Task: estimate the r2SCAN result for MnLa₂H₆ [No. 225].
Answer: conventional cell volume 398.5 Å³ and number of formula units Z 4